| Formula | Symmetry | System | Functional | Remark | Result |
|---|---|---|---|---|---|
| monoclinic W2SeS3 | No. 6 | W vacancy (V_W), Wyckoff site 1b, x = 0.49, y = 0.5, z = 1.0, growth conditions minimizing the defect formation energy | r2SCAN+rVV10 with HSE06 band edges | further charges may be stable | formation energy ΔEf with the Fermi level at the center of the bandgap 4.03 eV |
| monoclinic C20S2F14 | No. 12 | - | r2SCAN+rVV10 shifted to the HSE06 gap | - | calculated offset of the absorption onset above the band gap 0.02 eV; threshold energy for direct absorption of 10 per micrometer 3.21 eV; direct optical absorption coefficient α at λ = 589 nm 0.00 per μm; η_max of an ideal 0.5 μm thick solar cell (direct transitions only) 8.6 % |
| tetragonal LuCr2Si2 | No. 139 | - | DFT-r2SCAN | - | magnitude of the Cr quadrupole coupling constant 9.79 MHz; frequency of the uppermost Cr NQR line 4.89 MHz; electric field gradient Vzz at Si 1.41 ×10²¹ V/m²; asymmetry parameter of the electric field gradient at Si 0.00 |
| rhombohedral CsLi2ScI6 | No. 148 | - | r2SCAN shifted to the HSE06 gap + SOC | - | threshold energy for direct absorption of 1 per micrometer 3.28 eV; calculated offset of the absorption onset above the band gap 0.12 eV; threshold energy for direct absorption of 10 per micrometer 3.56 eV; direct optical absorption coefficient α at λ = 589 nm 0.00 per μm; η_max of an ideal 0.5 μm thick solar cell (direct transitions only) 2.3 % |
| HfNi2Cu | Pmmn | - | DFT-r2SCAN | - | abs. cross section per particle volume (small sphere in water, 400–700 nm) 14 μm²/μm³; abs. cross section per particle volume (small sphere in water, 700–1350 nm) 4.7 μm²/μm³ |
| tetragonal CrFe2Ni | No. 119 | - | r2SCAN + SOC | - | MAE density -0.92 MJ/m³; MCA energy -0.090 meV per magnetic atom; magnetic polarization J (spin only) 0.74 T |
| monoclinic RbCu3S2 | No. 12 | hole carriers | HSE06 + SOC | - | Seebeck coefficient at 900 K and a carrier concentration of 1e+18 cm⁻³ 702 μV/K; Seebeck coefficient at 900 K and a carrier concentration of 1e+19 cm⁻³ 504 μV/K; Seebeck coefficient at 900 K and a carrier concentration of 1e+20 cm⁻³ 305 μV/K; Seebeck coefficient at 900 K and a carrier concentration of 1e+21 cm⁻³ 115 μV/K |
| NaBS2 | R-3c | interstitial S | DFT-HSE06 | further charges may be stable | transition level ε(2+/0) measured from the VBM 0.46 eV; transition level ε(2+/0) measured down from the CBM 3.04 eV; transition level ε(0/2-) measured from the VBM 1.88 eV; transition level ε(0/2-) measured down from the CBM 1.61 eV |
| AgCu3S2 | Ibam | - | DFT-r2SCAN | - | electron effective mass along the c axis 0.17 m₀; electron effective mass me* along the a direction 0.21 m₀; effective electron mass in the b direction 0.73 m₀ |
| Pd2B | Pnnm | (100) surface, ending in half a plane of Pd over B, 2 Pd and B | DFT-r2SCAN | - | E_vac − EF 3.88 eV |
| C16H11MnMoO9S2 | P-1 | - | r2SCAN+rVV10 | - | energy above the convex hull 346 meV per atom; cohesive energy 5.17 eV atom⁻¹; crystal density 1.98 g/cm^3 |
| rhombohedral In6GaP7 | No. 146 | - | mBEEF | - | calculated max. energy gap near EF 1.270 eV; calculated E_gap (HOMO-LUMO) 1.270 eV |
| LiCa3RuO6 | R-3c | - | r2SCAN + SOC | - | MAE density -0.15 MJ/m³; MCA energy -0.12 meV per magnetic atom |
| CoMn2N2 | I4/mmm | - | r2SCAN + SOC | - | MAE density 1.00 MJ/m³; MCA energy 0.10 meV per magnetic atom |
| orthorhombic CuZnRuO4 | No. 74 | - | r2SCAN + SOC | - | Cu orbital moment for magnetization along the b axis 0.025 Bohr magnetons |
| orthorhombic SrBi2S4 | No. 62 | - | r2SCAN+rVV10 shifted to the HSE06 gap | - | calculated offset of the absorption onset above the band gap 0.16 eV; threshold energy for direct absorption of 10 per micrometer 2.66 eV; direct optical absorption coefficient α at λ = 589 nm 0.00 per μm; η_max of an ideal 0.5 μm thick solar cell (direct transitions only) 14.5 % |
| D022 VPt3 | I4/mmm | at 300 K | DFT-r2SCAN | metallic, and in good metals electrons carry most of the heat; the lattice part leaves out scattering by electrons, so may be too high | phonon thermal conductivity (κph) 6.1 W m-1 K-1; lattice contribution to thermal conductivity in the isotopically pure limit 6.1 W m-1 K-1; κL at 100 nm grain size 4.7 W m-1 K-1; phonon thermal diffusivity Dph 2.3 mm²/s; CV per unit volume 2.70 MJ/(m³ K); anharmonic linewidth/frequency (heat-capacity-weighted, %) 1.2 |
| tetragonal CaRhBi2 | No. 129 | - | DFT (LDA) | - | enthalpy of formation -0.54 eV atom⁻¹ |
| monoclinic HfSn(PO4)2 | No. 12 | - | DFT-r2SCAN | - | valence-band separation Ev1 − Ev2 0.78 eV |
| orthorhombic Ca8Mg2In | No. 44 | - | DFT-r2SCAN | - | interband contribution to ε2 at 0.5 eV 81; interband contribution to ε2 at 0.75 eV 43; interband contribution to ε2 at 1 eV 31; interband contribution to ε2 at 1.25 eV 21; interband contribution to ε2 at 1.5 eV 14; interband contribution to ε2 at 2 eV 8.0 |
| cubic TiAu3Al | No. 221 | - | DFT-r2SCAN | - | magnetic moment per atom 0.00 μB per atom |
| tetragonal AgZnSbO4 | No. 82 | - | DFT-r2SCAN | doubtful | orientationally averaged effective hole mass (harmonic average) 2.577 m₀ |
| AcCoGeH | P4/nmm | - | DFT-r2SCAN | - | electric field gradient Vzz at Ge 4.14 ×10²¹ V/m²; asymmetry parameter of the electric field gradient at Ge 0.28; magnitude of the Ge quadrupole coupling constant 19.6 MHz; frequency of the uppermost Ge NQR line 3.25 MHz; electric field gradient Vzz at H -0.03 ×10²¹ V/m² |
| monoclinic Ag2In2TeSe3 | No. 5 | Te vacancy (V_Te) | DFT-HSE06 | further charges may be stable | transition level ε(2+/0) measured from the VBM 0.28 eV; transition level ε(2+/0) measured down from the CBM 0.64 eV |
| Sc2IrAgC | P4/mmm | - | DFT-r2SCAN | - | interband contribution to ε2 at 0.5 eV 36; interband contribution to ε2 at 0.75 eV 44; interband contribution to ε2 at 1 eV 29; interband contribution to ε2 at 1.25 eV 22; interband contribution to ε2 at 1.5 eV 17; interband contribution to ε2 at 2 eV 17 |
| tetragonal LaTcRhSi2 | No. 119 | - | DFT-r2SCAN | - | 450 nm reflectance 44 %; 550 nm reflectance 51 %; 633 nm reflectance 51 %; 650 nm reflectance 50 % |
| orthorhombic Mn2SnSe4 | No. 62 | - | DFT-r2SCAN | - | T_ord (mean field) 148 K; Curie–Weiss θ -278 K |
| monoclinic tin thiohypodiphosphate | No. 7 | - | DFT-r2SCAN | - | largest linear electro-optic coefficient 29.6 pm/V; max. electro-optic FOM (n³r) 467 pm/V; largest electro-optic n³r normalised to the permittivity along the field 16.9 pm/V |
| La2GeI2 | R-3m | sheet, 2 layers | HISS | - | average electron effective mass 0.27 m₀ |
| tetragonal SNF | No. 114 | - | HSE06+D3(BJ) | - | lowest ω_opt(Γ) (< 0 if imaginary) 45.13 cm⁻¹ |
| A15 V3Au | - | ε_biax = +1.6% in the (110) plane | BLYP | - | lowest ω_opt(Γ) (< 0 if imaginary) 59.78 cm⁻¹ |
| monoclinic Ba(N3)Cl | No. 11 | - | DFT-r2SCAN | - | ω_max 2208 cm⁻¹; ωLO,max at Γ 2208 cm⁻¹; mean vibrational frequency 427 cm⁻¹; Debye temperature θD from the average phonon frequency 820 K; widest phononic band gap 743 cm⁻¹; ZPE 79.5 meV per atom |